First-principles data

compound	space group	case	functional	result
BaSrBi2O6	P21	electrons	HSE06+SOC	max. power factor/τ (Seebeck magnitude ≥ 100 μV/K, T = 300 K) 2.7 ×10¹⁰ W/(m K² s); max. power factor/τ (Seebeck magnitude ≥ 100 μV/K, T = 600 K) 19 ×10¹⁰ W/(m K² s)
MgFeCrO4	P4122	-	r2SCAN+U shifted to the HSE06 gap	E_onset (direct absorption, α = 1/μm) 3.44 eV; calculated absorption onset energy minus bandgap 0.28 eV; E_onset (direct absorption, α = 10/μm) 3.67 eV; α_dir(589 nm) 0.00 per μm; ideal solar cell efficiency η (thickness L = 0.5 μm, direct absorption) 1.6 %